First-principles data

Ca₁₀(PO₄)₆Se in P3̄ was studied in r²SCAN, where its ρ equals 3.27 g/cc, its energy relative to competing phases equals -18 meV/atom and its atomisation energy per atom equals 5.85 eV per atom.
Ta4V5Cr3 in P-6m2 was studied in r²SCAN, where its ρ equals 10.85 g/cc, its energy relative to competing phases equals 42 meV/atom, its atomisation energy per atom equals 5.55 eV per atom and its DOS at the Fermi level equals 0.50 per eV per atom.
Within r²SCAN, Na₁₃Pb₂ in P1̄ is found to have a ρ of 2.41 g/cc, an energy relative to competing phases of 36 meV/atom, an atomisation energy per atom of 1.41 eV per atom and a DOS at the Fermi level of 0.33 per eV per atom.
Within r²SCAN, FeSi in Pm3̄m is found to have a ρ of 6.87 g/cc, an energy relative to competing phases of 7 meV/atom, an atomisation energy per atom of 4.94 eV per atom and a DOS at the Fermi level of 0.13 per eV per atom. In experiments on FeSi (cubic, P213), the density is 6.1 g/cm³ (298 K).